Simulation summary

* Fe₁₀Si (C2/m): DFT (r2SCAN) E_hull 0.0 meV atom⁻¹, E_coh 4.76 eV atom⁻¹, total density of states (TDOS) at E_F 0.46 per eV per atom, Sommerfeld parameter γ from the bare DOS at E_F 12.1 mJ/(mol K²), calculated density 7.67 g/cm^3
* Mg16AgZn12 (Cm): DFT (r2SCAN) E_hull 38 meV atom⁻¹, E_coh 1.74 eV atom⁻¹, total density of states (TDOS) at E_F 0.32 per eV per atom, Sommerfeld parameter γ from the bare DOS at E_F 22.0 mJ/(mol K²), calculated density 4.08 g/cm^3
* Nb₃ICl₇ (P3m1): r2SCAN+rVV10 vibrational entropy at 50 K 31 J/(mol K), vibrational entropy at 100 K 100 J/(mol K), vibrational entropy at 200 K 232 J/(mol K), vibrational entropy at 298 K 328 J/(mol K), vibrational entropy at 600 K 510 J/(mol K), vibrational entropy at 1000 K 649 J/(mol K)
* Pd5Pt2Ga3 (C2/m): DFT (r2SCAN) E_hull 2 meV atom⁻¹, E_coh 4.62 eV atom⁻¹, total density of states (TDOS) at E_F 0.28 per eV per atom, Sommerfeld parameter γ from the bare DOS at E_F 6.6 mJ/(mol K²), calculated density 12.75 g/cm^3, spin-orbit-corrected formation energy per atom -0.571 eV atom⁻¹
* La₈Ir₅Ag (I4̄): r2SCAN, harmonic, at constant volume lattice specific heat at 298 K in the harmonic approximation (r2SCAN) 344 J/(mol K)
* NiCu₅Pd₃ (Imm2): PBEsol+DMFT linear specific heat coefficient γ 13.653 mJ/(mol K²)
* NiCu6Au5 (Cmmm): DFT (r2SCAN) E_hull 22 meV atom⁻¹, E_coh 3.79 eV atom⁻¹, total density of states (TDOS) at E_F 0.27 per eV per atom, Sommerfeld parameter γ from the bare DOS at E_F 7.6 mJ/(mol K²), calculated density 14.14 g/cm^3, spin-orbit-corrected formation energy per atom -0.042 eV atom⁻¹
* SrRu2P2 (I4/mmm): DFT (r2SCAN) E_hull 0.0 meV atom⁻¹, E_coh 5.28 eV atom⁻¹, total density of states (TDOS) at E_F 0.31 per eV per atom, Sommerfeld parameter γ from the bare DOS at E_F 3.65 mJ/(mol K²), calculated density 6.35 g/cm^3
* Na3LiCr2S6 (C2/m): DFT (r2SCAN) E_hull 118 meV atom⁻¹, E_coh 3.55 eV atom⁻¹, total density of states (TDOS) at E_F 0.34 per eV per atom, Sommerfeld parameter γ from the bare DOS at E_F 9.7 mJ/(mol K²), calculated density 2.85 g/cm^3
* NbTaWMo (Cmm2): PBEsol+DMFT linear specific heat coefficient γ 6.440 mJ/(mol K²)
* LaScPtCoZn₄ (Amm2): PBEsol+DMFT linear specific heat coefficient γ 13.016 mJ/(mol K²)
* amorphous Si56Mg39Ti5 oxide: r2SCAN+rVV10 (remark: a learned potential made the glass) S_vib(300 K) 1.78 k_B per atom, zero point energy E_ZP 93.0 meV atom⁻¹
* MgMnInS4 (Imma): DFT (r2SCAN) E_hull 52 meV atom⁻¹, E_coh 3.78 eV atom⁻¹, total density of states (TDOS) at E_F 0.17 per eV per atom, Sommerfeld parameter γ from the bare DOS at E_F 2.73 mJ/(mol K²), calculated density 3.64 g/cm^3
* Mn₃Ni₂RhAs₃ (Amm2): DFT (r2SCAN) E_hull 14 meV atom⁻¹, E_coh 4.11 eV atom⁻¹, total density of states (TDOS) at E_F 0.38 per eV per atom, Sommerfeld parameter γ from the bare DOS at E_F 8.01 mJ/(mol K²), calculated density 7.97 g/cm^3
* Na2PdH4 (I4/mmm): DFT (r2SCAN) vibrational entropy at 50 K 15.4 J/(mol K), vibrational entropy at 100 K 45.5 J/(mol K), vibrational entropy at 200 K 94.5 J/(mol K), vibrational entropy at 298 K 131.6 J/(mol K), vibrational entropy at 600 K 214.9 J/(mol K), vibrational entropy at 1000 K 289.8 J/(mol K)
* Pt7Ga3 (C2/m): DFT (r2SCAN) E_hull 18 meV atom⁻¹, E_coh 5.35 eV atom⁻¹, total density of states (TDOS) at E_F 0.34 per eV per atom, Sommerfeld parameter γ from the bare DOS at E_F 7.9 mJ/(mol K²), calculated density 17.48 g/cm^3, spin-orbit-corrected formation energy per atom -0.481 eV atom⁻¹
* CrAl₇ (Fm3̄m): DFT (r2SCAN) E_hull 43 meV atom⁻¹, E_coh 3.64 eV atom⁻¹, total density of states (TDOS) at E_F 0.39 per eV per atom, Sommerfeld parameter γ from the bare DOS at E_F 7.44 mJ/(mol K²), calculated density 3.21 g/cm^3; vs experimental value: CrAl7 (orthorhombic): density 3.027 g/cm³ (X-ray)
* HfCo₂Al (I4/mmm): PBEsol+DMFT linear specific heat coefficient γ 22.256 mJ/(mol K²)
* VCoRuRh (Pmmm): DFT (r2SCAN) E_hull 81 meV atom⁻¹, E_coh 5.47 eV atom⁻¹, total density of states (TDOS) at E_F 0.76 per eV per atom, Sommerfeld parameter γ from the bare DOS at E_F 7.12 mJ/(mol K²), calculated density 10.26 g/cm^3
* In₈W₇Se₁₅S₇ (R3): r2SCAN+rVV10, harmonic upper bound over lower bound of the lowest forbidden phonon frequency range (DFT-r2SCAN, 1 if there is none) 1.04, r2SCAN ZPE 35.3 meV atom⁻¹, S_vib(298 K, r2SCAN) 1228 J/(mol K)
* Ti₄CoGa (P4/mcc): DFT (r2SCAN) E_hull 108 meV atom⁻¹, E_coh 4.64 eV atom⁻¹, total density of states (TDOS) at E_F 1.17 per eV per atom, Sommerfeld parameter γ from the bare DOS at E_F 16.56 mJ/(mol K²), calculated density 5.63 g/cm^3
* Co₃Ga (Cmcm), cell parameters taken from Co₃Si: PBEsol+DMFT linear specific heat coefficient γ 65.52 mJ/(mol K²)
* HfNi₂Si₂ (I4/mmm): DFT (PBEsol) lowest optical phonon frequency at Γ (imaginary shown as negative) 139.5 cm-1, average linear thermal expansion coefficient at 300 K 8.838 ppm/K, Grüneisen constant γ at 300 K 1.813, constant-pressure heat capacity (Cp) at 300 K 111.70 J/(mol K), entropy S at T = 298.15 K 132.75 J/(mol K)
* CoPt₇ (I4/mmm), (001) biaxial strain, ε = +1.6%: PBEsol+DMFT linear specific heat coefficient γ 120.40 mJ/(mol K²)
* Rb₂MgTe₂ (Ibam): r2SCAN+rVV10 vibrational entropy at 50 K 55.5 J/(mol K), vibrational entropy at 100 K 116.0 J/(mol K), vibrational entropy at 200 K 192.5 J/(mol K), vibrational entropy at 298 K 240.0 J/(mol K), vibrational entropy at 600 K 325.5 J/(mol K), vibrational entropy at 1000 K 389.0 J/(mol K)
* Ti₃IrAgIn₃ (P6̄): PBEsol+DMFT linear specific heat coefficient γ 13.304 mJ/(mol K²)
* NbWSi2C4 (P3m1): PBEsol+DMFT linear specific heat coefficient γ 6.312 mJ/(mol K²)
* bulk Ni₂Ga₃: DFT (r2SCAN) reaction volume change ΔV/V_0 (elements → compound) -13.6 %, enthalpy of formation -206.0 kJ/mol, energy relative to competing phases -20.0 kJ/mol, Young's modulus of elasticity 196 GPa, inverse volume compressibility 144 GPa, modulus of rigidity 77 GPa
* Y₂Ag₃SnTe₆ (C2/m): r2SCAN+rVV10 E_hull 65 meV atom⁻¹, E_coh 3.78 eV atom⁻¹, total density of states (TDOS) at E_F 0.19 per eV per atom, Sommerfeld parameter γ from the bare DOS at E_F 5.4 mJ/(mol K²), calculated density 6.71 g/cm^3, spin-orbit-corrected formation energy per atom -0.719 eV atom⁻¹
* Mn2Pd3Cu (Pmmm): DFT (r2SCAN) E_hull 0.0 meV atom⁻¹, E_coh 4.20 eV atom⁻¹, total density of states (TDOS) at E_F 0.29 per eV per atom, Sommerfeld parameter γ from the bare DOS at E_F 4.08 mJ/(mol K²), calculated density 9.57 g/cm^3
* MgTaNbO₆ (P2₁2₁2): DFT (r2SCAN) vibrational entropy at 50 K 7.2 J/(mol K), vibrational entropy at 100 K 31.5 J/(mol K), vibrational entropy at 200 K 96.3 J/(mol K), vibrational entropy at 298 K 154.8 J/(mol K), vibrational entropy at 600 K 286.2 J/(mol K), vibrational entropy at 1000 K 394.2 J/(mol K)
* CrNiPt₂ (I4/mmm): DFT (r2SCAN) E_hull 15 meV atom⁻¹, E_coh 5.18 eV atom⁻¹, total density of states (TDOS) at E_F 0.94 per eV per atom, Sommerfeld parameter γ from the bare DOS at E_F 8.80 mJ/(mol K²), calculated density 15.19 g/cm^3, spin-orbit-corrected formation energy per atom -0.291 eV atom⁻¹